First-principles data

## Cu<sub>3</sub>EuSe<sub>3</sub> (R-3)
r2SCAN results
E above hull: 18 meV/atom
crystal binding energy relative to isolated atoms: 3.87 eV atom⁻¹
DOS at E<sub>F</sub>: 0.65 per eV per atom
unenhanced Sommerfeld coefficient γ: 10.64 mJ/(mol K²)
crystal density: 6.63 g/cm^3

## F<sub>35</sub>N<sub>2</sub>OP<sub>7</sub> (P3m1)
a learned potential, harmonic, on a structure that the potential relaxed and DFT didn't results
MLIP ratio of the top to the bottom of the first phonon gap (1 if gapless): 1.9
zero-point vibrational energy (ZPVE) from a machine-learning interatomic potential: 82.9 meV/atom
MLIP vibrational entropy S<sub>vib</sub> at 298 K: 1161 J/(mol K)